Calculated properties

Q: What does HSE06+D3 give for W6Mo3Se26S16 (P3)?
A: The volume of the unit cell is 1214 Å³, the number of atoms in the cell is 51 and the volume per atom is 23.81 Å³.

Q: What does r2SCAN+rVV10 give for HgAu2GeTe3S (Cm)?
A: The volume of the conventional unit cell is 453.0 Å³ and the number of formula units Z is 2.

Q: What does DFT-LDA give for Ta3Ag3Sn2 (P4mm)?
A: The unit cell volume is 141.2 Å³ and the number of formula units Z is 1.

Task: estimate the r2SCAN+rVV10 result for (NH4)2Nd2(CO3)(C2O4)3·2H2O (P-1).
Answer: unit cell volume 789.6 Å³ and number of formula units Z 2

Task: estimate the GGA-PBE result for sodium ozonide (I4/mcm).
Answer: volume of the conventional unit cell (32 atoms) 409.1 Å³

Q: What does r²SCAN give for Pd4Zn3Al (I4/mmm)?
A: The volume of the unit cell (Z = 2) is 223.7 Å³ and the volume per atom is 13.98 Å³.

Task: estimate the HSE06+D3 result for LiI (Fm-3m).
Answer: conventional cell volume (Z = 4) 196.4 Å³

Task: estimate the MACE-MPA-0+D3(BJ) (machine-learned potential) result for zinc metastannate (C2/m).
Answer: volume of the conventional unit cell 263.0 Å³ and number of atoms in the cell 20

Task: estimate the GGA-PBEsol result for Hf2Nb3N5 (R-3m).
Answer: unit-cell volume (hexagonal axes) 324.6 Å³ and number of atoms in the cell 30

Q: What does BLYP give for tremolite Ca2Mg5Si8O22(OH)2?
A: The cell volume is 967.6 Å³ and the number of formula units Z is 2.

Q: What does r2SCAN-L give for Cr4Ga (I4/m)?
A: The unit-cell volume is 117.5 Å³ and the number of formula units Z is 2.

Task: estimate the r²SCAN result for Ba2ZnOsO6 (Fm-3m).
Answer: unit cell volume 532.5 Å³ and number of formula units Z 4

Task: estimate the GGA-PBEsol result for Sc2GeSiO7 (Cm).
Answer: conventional cell volume (22 atoms) 262.8 Å³

Task: estimate the HSE result for PdCoSb4 (P21/c).
Answer: conventional cell volume 254.7 Å³ and number of formula units Z 2

Q: What does vdW-DF-C09 give for ordered HfS1.5Te0.5 (P3m1)?
A: The unit-cell volume is 137.2 Å³, the number of atoms in the cell is 6 and the volume per atom is 22.86 Å³.

Q: What does r2SCAN+rVV10 give for MgHgSnSe4 (I-4)?
A: The cell volume V (14 atoms) is 388.2 Å³.

Q: What does SevenNet-0 (machine-learned potential) give for Ag7Ga3 (C2/m)?
A: The unit cell volume is 353.0 Å³ and the number of formula units Z is 2.

Q: What does OFR2 give for MgNi2Sb (Fm-3m)?
A: The cell volume V is 225.9 Å³ and the number of atoms in the cell is 16.

Task: estimate the r2SCAN+rVV10 result for K2Cu2Cl7 (P-1).
Answer: volume of the unit cell 261.8 Å³ and number of formula units Z 1

Q: What does GGA-PBEsol give for 2H-copper gallium oxide (P63/mmc)?
A: The cell volume is 87.16 Å³ and the number of atoms in the cell is 8.

Q: What does GGA-PBEsol give for Ta2WCo9 (R3m)?
A: The cell volume V (hexagonal axes) is 409.9 Å³ and the number of atoms in the cell is 36.

Task: estimate the r2SCAN+rVV10 result for CuAsSe2 (Pnma).
Answer: unit-cell volume 348.0 Å³ and number of formula units Z 4

Task: estimate the r²SCAN result for Co4Si3 (R3c).
Answer: conventional cell volume (hexagonal axes) 458.6 Å³ and number of formula units Z 6

Q: What does GGA-PBEsol give for Hf6N2O (P-31m)?
A: The unit cell volume (9 atoms) is 134.8 Å³ and the volume per atom is 14.97 Å³.

Q: What does r2SCAN+D3(BJ) give for ε-indium monoselenide?
A: The unit cell volume is 236.5 Å³ and the number of atoms in the cell is 8.

Task: estimate the GGA-PBEsol result for Y2Pt3NiAl2 (P3m1).
Answer: unit cell volume 142.0 Å³, number of atoms in the cell 8 and volume per atom 17.74 Å³

Q: What does r²SCAN give for CaNi4P2 (P42/mnm)?
A: The unit cell volume is 177.8 Å³ and the number of atoms in the cell is 14.

Q: What does r²SCAN give for FeNiP (P-62m)?
A: The cell volume (9 atoms) is 98.64 Å³.

Q: What does PET-MAD-S 1.6 (machine-learned potential) give for ordered Mg0.4Zn0.6S0.8Se0.2 (Imm2)?
A: The unit cell volume is 428.0 Å³ and the number of atoms in the cell is 20.

Q: What does vdW-DF2 give for aluminum monotelluride (R-3m)?
A: The unit cell volume (hexagonal axes, Z = 6) is 416.7 Å³.

Q: What does r²SCAN give for Li3PdHF2 (P3m1)?
A: The unit cell volume (Z = 1) is 66.64 Å³.

Q: What does GGA-PBEsol give for Pt12FeNi2 (I4/m)?
A: The conventional cell volume (Z = 2) is 428.5 Å³.